Simulation summary

Within PET-OMat-S+D3(BJ) (machine-learned potential), kawazulite (Bi2Te2Se) is found to have a cell volume (hexagonal axes) of 474.4 Å³ and a number of formula units Z of 3.